{"compound": "Zn2SSe", "space_group": "P-4m2", "method": "PET-MAD-S 1.6 (machine-learned potential)", "unit cell volume [Å³]": 84.51, "number of formula units Z": 1}
{"compound": "Li3Zn4NbS8", "space_group": "P-4", "method": "r2SCAN meta-GGA", "unit cell volume [Å³]": 328.0, "number of formula units Z": 1}
{"compound": "RbCu2Br3", "space_group": "Cmcm", "method": "r2SCAN meta-GGA", "unit cell volume [Å³]": 683.8, "number of atoms in the cell": 24}
{"compound": "TiAl3", "space_group": "Fmmm", "method": "DFT (PBEsol)", "unit cell volume [Å³]": 249.1, "number of formula units Z": 4}
{"compound": "Hf2ZrC3", "space_group": "Immm", "method": "DFT-LDA", "unit cell volume (Z = 2) [Å³]": 145.8}
{"compound": "Cd2SnPbPAs3", "space_group": "P1", "method": "HSE06 hybrid DFT", "unit cell volume (Z = 1) [Å³]": 227.0}
{"compound": "Ca2MnO4", "space_group": "I41/acd", "method": "r2SCAN meta-GGA", "unit cell volume [Å³]": 641.8, "number of formula units Z": 8, "volume per atom [Å³]": 11.46}
{"compound": "ScAlO3", "space_group": "I4/mcm", "method": "PET-OMAD-S (machine-learned potential)", "unit cell volume (20 atoms) [Å³]": 186.8, "volume per atom [Å³]": 9.342}